First-principles data

Compound  Symmetry  Case  Functional  Remark  Result
Ni(ClO3)2  P21/c  -  r²SCAN+U  -  net magnetic moment μ 0.00 μB/atom
Ba2SeF2  I4/mmm  -  r²SCAN+rVV10  -  average Bader charge of Ba 1.57 e; average Bader charge of Se -1.44 e; average Bader charge of F -0.85 e
NH4BePO4  Pna21  n-type carriers  HSE06 with spin–orbit coupling  -  S at carrier concentration 1e+18 cm⁻³ and T = 300 K -414 μV/K; S at carrier concentration 1e+19 cm⁻³ and T = 300 K -222 μV/K; S at carrier concentration 1e+20 cm⁻³ and T = 300 K -73 μV/K
NbVAl6  P4/mmm  -  DFT-r2SCAN  -  C11 256 GPa; C12 100 GPa; C13 52.2 GPa; C33 287 GPa; C44 115 GPa; C66 148 GPa
SrAl2S4  Fddd  S self-interstitial  DFT-HSE06  further charges may be stable  transition level (2+/0) above Ev 0.66 eV; transition level (2+/0) below Ec 4.16 eV; transition level (0/2−) above Ev 2.64 eV; transition level (0/2−) below Ec 2.17 eV
Ag3PSe4  Pmn21  -  DFT-r2SCAN  -  mass density 5.71 g/cc; decomposition energy (negative if stable) 2 meV per atom; cohesive energy 2.92 eV per atom
W3Si2O13  R-3  -  DFT-r2SCAN  -  mass density 5.24 g/cc; decomposition energy (negative if stable) 47 meV per atom; cohesive energy 6.40 eV per atom
Ti4C3P  P63/mmc  -  DFT-r2SCAN  -  resistivity–mean free path product along the worst axis 41.5 ×10⁻¹⁶ Ω m²
4H-SiC  P63mc  Cl–C defect pair (Cl_C–C_i)  DFT-HSE06  Cl_C–C_i(+1) has rearranged away from the named sites; Cl_C–C_i(0) has rearranged away from the named sites  donor level (+/0) above Ev 2.79 eV; donor level (+/0) below Ec 0.35 eV
TiW3N4  Pm-3m  -  DFT-r2SCAN  -  calculated band-gap energy 0.00 eV
SrMoSbO6  P-31c  at T = 300 K  r²SCAN+U  -  a-axis phonon thermal conductivity κph 3.5 W m⁻¹ K⁻¹; lattice thermal conductivity along [010] 3.5 W m⁻¹ K⁻¹; lattice thermal conductivity along the c axis 2.1 W m⁻¹ K⁻¹
NaAg3O2  Ibam  -  r²SCAN with spin–orbit coupling  -  magnitude of the valence-band spin splitting 0.00 meV; valence-band spin-splitting strength αv 0.00 eV Å; spin splitting ΔCB 0.00 meV; conduction-band spin-splitting constant α 0.00 eV Å